DFT results

- TaVCr intermetallic (Imma, no. 74): DFT (r2SCAN) conventional cell volume (12 atoms) 171.4 Å³, volume per atom 14.28 Å³